formula, symmetry, system, functional, remark, formation energy [eV/atom]
Hf4SnSiC2, "P-6m2, No. 187", -, r2SCAN, -, -0.84
Rb2LiPBr6, "Fm-3m, No. 225", -, r2SCAN+rVV10, -, -1.26
Ba3Au3Zn, Cmcm, -, r2SCAN+rVV10, -, -0.63
Ba5SrCa2, Pmc21, -, r2SCAN, -, -0.02
LaTa4N4, "I4/m, No. 87", -, r2SCAN, -, -1.28
Mn3Sn2Ge, P6/mmm, -, r2SCAN, -, -0.02
Ru5PdSi4, P4/mmm, -, HSE06, doubtful: it includes the strain energy of another functional's geometry, -0.63
CrIrPd2, P4/mmm, -, r2SCAN, -, -0.04
Sr2GaTaO6, "I4/m, No. 87", -, r2SCAN, -, -3.05
(NH4)2(N2H6)(SO4)2, P-1, -, r2SCAN+rVV10, -, -0.89
yellow-phase CsSnI3, Pnma, -, r2SCAN, -, -1.07
Cm2H4Se, R-3m, -, r2SCAN, -, -1.03
Mg2Rh2B, "Cmmm, No. 65", -, r2SCAN, -, -0.38
Tl3SeF, "P21/m, No. 11", -, r2SCAN+rVV10, -, -0.96
LiPdSb, P63/mmc, -, PBEsol, -, -0.58
Sr2ZrTiN4, P4mm, -, SevenNet-l3i5 (machine-learned potential), -, -1.36
HfTi3MoC5, "R3m, No. 160", -, MS2, doubtful: it includes the strain energy of another functional's geometry, -0.71
Ni7AuAl4, "Pm, No. 6", -, r2SCAN, -, -0.46
Sc3ZrGa12, "P4/mmm, No. 123", -, r2SCAN, -, -0.51
SrPb4Se5, Immm, -, LDA, doubtful: it includes the strain energy of another functional's geometry, -0.83
NbAu4Ag, "P4/mmm, No. 123", -, TPSS, doubtful: it includes the strain energy of another functional's geometry, -0.09
Mo2Ru3Cu2Rh, "Amm2, No. 38", -, LDA, doubtful: it includes the strain energy of another functional's geometry, 0.05
ScTaB4, "P6/mmm, No. 191", -, WC, doubtful: it includes the strain energy of another functional's geometry, -0.98
TaBS, "P-3m1, No. 164", -, r2SCAN+rVV10, -, -1.04
Nb2Mo5W5, "P2/m, No. 10", (1+1) SL, r2SCAN, -, -0.05
Zr3Ta2C5, R-3m, -, r2SCAN, -, -0.92
Bi4O2(SO4)S3, P1, -, r2SCAN+rVV10, -, -1.09
NaBC, "P63/mmc, No. 194", -, r2SCAN, -, -0.12
Tl3HgCdTa3O14, "C2/c, No. 15", -, PBEsol, -, -1.78
BiAsSe3, "R3m, No. 160", -, r2SCAN+rVV10, -, -0.23
Ca2Mn2SbAsH2, "P4mm, No. 99", (1+1) SL, SCAN+rVV10, not the ground state; doubtful: it includes the strain energy of another functional's geometry, -0.58
Ba2SrSi6, "R-3, No. 148", -, PBEsol, -, -0.42